With DFT-HSE06, we obtain for LuY2SbO6 [R3] a conventional cell volume (hexagonal axes) of 439.2 Å³ and a number of formula units Z of 3. With MACE-MPA-0 (machine-learned potential), we obtain for Cs3NiF5 [P4/mbm] a unit cell volume of 436.2 Å³ and a number of atoms in the cell of 18. With HSEsol, we obtain for tetragonal LiSSb [P4/nmm] a unit cell volume (Z = 2) of 133.4 Å³ and a volume per atom of 22.24 Å³. Calculations on Co7Cu [Fm-3m] with MACE-MPA-0 (machine-learned potential) yield a unit cell volume of 353.4 Å³ and a number of formula units Z of 4. Calculations on hexagonal B6Ta2Tm [P6/mmm] with DFT-r2SCAN yield a unit cell volume (Z = 1) of 87.21 Å³. Calculations on monoclinic AlHf3Mn8 [Cm] with DFT-r2SCAN yield a volume of the unit cell of 369.4 Å³ and a number of formula units Z of 2. Calculations on tetragonal BaN2Zr [I-42d] with SCAN yield a volume of the unit cell of 310.4 Å³, a number of formula units Z of 4 and a volume per atom of 19.40 Å³. With PET-MAD-S 1.6 (machine-learned potential), we obtain for orthorhombic AlCuS2 [Pmn2_1] a volume of the unit cell (Z = 2) of 148.4 Å³. With DFT-PBE, we obtain for tetragonal CoLiO2 [P4/mmm] a unit cell volume of 32.70 Å³ and a number of atoms in the cell of 4. Calculations on monoclinic Pt2S4Te2Ti [C2/m] with rev-vdW-DF2 yield a unit cell volume of 400.1 Å³ and a number of formula units Z of 2. Calculations on orthorhombic AsCsH2 [Cmcm] with r²SCAN+rVV10 yield a volume of the unit cell of 365.6 Å³ and a number of formula units Z of 4. With rev-vdW-DF2, we obtain for orthorhombic CrIS [Pmmn] a unit cell volume of 151.3 Å³, a number of formula units Z of 2 and a volume per atom of 25.22 Å³. With DFT-HSE06, we obtain for In4GeBi2S [I-42m] a volume of the unit cell (16 atoms) of 527.2 Å³. Calculations on monoclinic BiO3Sc [Cc] with DFT-HSE06 yield a unit cell volume (40 atoms) of 552.2 Å³ and a volume per atom of 13.81 Å³. Calculations on orthorhombic Ba2BiMnSe5 [Cmc2_1] with r²SCAN+rVV10 yield a unit cell volume of 1063 Å³ and a number of formula units Z of 4. Calculations on monoclinic Te [C2] with optB88-vdW yield a volume of the unit cell of 208.1 Å³, a number of atoms in the cell of 6 and a volume per atom of 34.68 Å³.